Computed values

DFT-r2SCAN run on Hf3Ru4Ta in Im-3m, #229 finished: unit cell volume (16 atoms) = 264.2 Å³
vdW-DF-C09 run on Ca3PdPt2Sr in R3m, #160 finished: cell volume (hexagonal axes, 21 atoms) = 499.7 Å³
DFT-PBE run on AlGaN4Y2 in Pmm2, #25 finished: unit-cell volume = 110.9 Å³, number of formula units Z = 1, volume per atom = 13.86 Å³
SevenNet-0 (machine-learned potential) run on sodium tellurate(VI) in I4/mmm, #139 finished: cell volume (Z = 2) = 188.4 Å³
DFT-PBE run on tungsten triselenide in P6/mmm, #191 finished: volume of the conventional unit cell = 395.7 Å³, number of atoms in the cell = 12, volume per atom = 32.97 Å³
HSE06+D3(BJ) run on BeBrI3Zn in P1, #1 finished: volume of the conventional unit cell = 196.5 Å³, number of atoms in the cell = 6
HSE06+D3 run on P2SrZn2 in P-3m1, #164 finished: unit-cell volume (Z = 1) = 98.20 Å³
DFT-r2SCAN run on N4OTi8 in P-4m2, #115 finished: volume of the conventional unit cell (13 atoms) = 149.6 Å³, volume per atom = 11.51 Å³
r2SCAN+rVV10 run on Be2C in Fm-3m finished: cell volume (12 atoms) = 81.00 Å³
DFT-PBEsol run on germanium(II) telluride in P6_3mc, #186 finished: volume of the unit cell (4 atoms) = 131.2 Å³
DFT-PBE run on GaInNSb in R3m, #160 finished: volume of the conventional unit cell (hexagonal axes) = 270.0 Å³, number of formula units Z = 3
r2SCAN+rVV10 run on ordered Mg0.2Hg0.4Cd0.4Te in I-4m2, #119 finished: unit-cell volume (20 atoms) = 688.0 Å³
DFT-r2SCAN run on CLiNS in R3m, #160 finished: cell volume V (hexagonal axes) = 245.0 Å³, number of formula units Z = 3
DFT-r2SCAN run on AlLi2Pd in F-43m, #216 finished: cell volume V (16 atoms) = 224.7 Å³
DFT-PBEsol run on hafnium(IV) oxide in C2/m, #12 finished: unit cell volume = 259.4 Å³, number of formula units Z = 6
DFT-r2SCAN run on MgS3Sc2 in C2/m, #12 finished: cell volume = 424.1 Å³, number of formula units Z = 4, volume per atom = 17.67 Å³
r2SCAN+D3(BJ)-ATM run on Ba2LaNbO6 in C2/m finished: unit-cell volume (20 atoms) = 321.5 Å³
DFT-HSE06 run on strontium hafnium oxide in R-3, #148 finished: conventional cell volume (hexagonal axes, 30 atoms) = 444.6 Å³, volume per atom = 14.82 Å³
DFT-PBEsol run on InPSi in R3m, #160 finished: volume of the conventional unit cell (hexagonal axes, Z = 6) = 422.1 Å³, volume per atom = 23.45 Å³
BEEF-vdW run on C2GeMo4Si3Sr2 in I4mm, #107 finished: volume of the unit cell = 405.3 Å³, number of formula units Z = 2
DFT-r2SCAN run on MgMn2Ti4 in I4/mmm, #139 finished: cell volume = 240.5 Å³, number of formula units Z = 2, volume per atom = 17.18 Å³
DFT-PBEsol run on Bi2InO4Sc3 in Amm2, #38 finished: unit-cell volume (20 atoms) = 349.3 Å³
MACE-MPA-0 (machine-learned potential) run on CoCu2 in P-3m1 finished: unit cell volume = 34.68 Å³, number of atoms in the cell = 3, volume per atom = 11.56 Å³
DFT-HSE06 run on AgBTe2 in I-42d finished: unit cell volume (Z = 4) = 386.0 Å³, volume per atom = 24.13 Å³